Calculated properties

formula	symmetry	theory	result
Fe7Ti3O15	Cc	r2SCAN+U	largest on-site spin moment (sphere-integrated) 3.93 μ_B; average spin splitting in the highest 1 eV of occupied states 0.015 eV; mean spin splitting ⟨ΔE_s⟩ of the empty bands (lowest 1 eV) 0.016 eV; relative energy of the lowest-lying non-altermagnetic spin structure (lowest altermagnet taken as zero) 12 meV per magnetic atom
Na2Co(SeO4)2·2H2O	P-1	r2SCAN+U	largest on-site spin moment (sphere-integrated) 2.62 μ_B
SrMnIrO6	P312	r2SCAN+U	largest on-site spin moment (sphere-integrated) 2.58 μ_B
Tl3Mn2PaTe6	C2/m	r2SCAN+rVV10	largest on-site spin moment (sphere-integrated) 4.43 μ_B
Co3(P2O7)2	P-1	r2SCAN+U	largest on-site spin moment (sphere-integrated) 2.92 μ_B
Sc6MgCo2	Immm	r2SCAN meta-GGA	largest on-site spin moment (sphere-integrated) 0.36 μ_B
SrPd2F8	C2/m	r2SCAN meta-GGA	largest on-site spin moment (sphere-integrated) 0.53 μ_B
BaFeBP2O9	P-1	r2SCAN+U	largest on-site spin moment (sphere-integrated) 3.85 μ_B
Cs4Bi2MnCl12	R-3m	r2SCAN+U+rVV10	largest on-site spin moment (sphere-integrated) 4.45 μ_B
Li2Pb3USe6	C2/m	r2SCAN+rVV10	largest on-site spin moment (sphere-integrated) 2.01 μ_B
CdGaCrO4	Imma	r2SCAN+U	largest on-site spin moment (sphere-integrated) 2.49 μ_B; relative energy of the lowest-lying non-altermagnetic spin structure (lowest altermagnet taken as zero) -12 meV per magnetic atom
RhUS3	Pnma	r2SCAN meta-GGA	largest on-site spin moment (sphere-integrated) 1.97 μ_B; relative energy of the lowest-lying non-altermagnetic spin structure (lowest altermagnet taken as zero) -15 meV per magnetic atom
Yb2Te2S2O13	P-1	r2SCAN meta-GGA	largest on-site spin moment (sphere-integrated) 0.95 μ_B
La2NiSb	Pnma	r2SCAN+rVV10	largest on-site spin moment (sphere-integrated) 0.06 μ_B; relative energy of the lowest-lying non-altermagnetic spin structure (lowest altermagnet taken as zero) -4.7 meV per magnetic atom
Ti4CrRu3	P4/mmm	r2SCAN meta-GGA	largest on-site spin moment (sphere-integrated) 1.99 μ_B
Sc4C2As	Cmcm	r2SCAN meta-GGA	largest on-site spin moment (sphere-integrated) 0.17 μ_B
Sc4AuC2	Cmcm	r2SCAN meta-GGA	largest on-site spin moment (sphere-integrated) 0.18 μ_B
CuCoGaF6	P-31c	r2SCAN+U	largest on-site spin moment (sphere-integrated) 2.64 μ_B
Mn2S3	P-31c	r2SCAN meta-GGA	largest on-site spin moment (sphere-integrated) 4.04 μ_B; relative energy of the lowest-lying non-altermagnetic spin structure (lowest altermagnet taken as zero) -19 meV per magnetic atom
CrMnP	Pnma	r2SCAN meta-GGA	largest on-site spin moment (sphere-integrated) 2.68 μ_B; relative energy of the lowest-lying non-altermagnetic spin structure (lowest altermagnet taken as zero) -0.7 meV per magnetic atom
YMgCo	Cmcm	r2SCAN meta-GGA	largest on-site spin moment (sphere-integrated) 1.51 μ_B
Sr2La3CoFe4O15	R3m	r2SCAN+U	largest on-site spin moment (sphere-integrated) 3.85 μ_B
TiCo5Ga4	P4/mmm	r2SCAN meta-GGA	largest on-site spin moment (sphere-integrated) 0.99 μ_B
Rb2KOsO4	I4/mmm	r2SCAN meta-GGA	largest on-site spin moment (sphere-integrated) 0.33 μ_B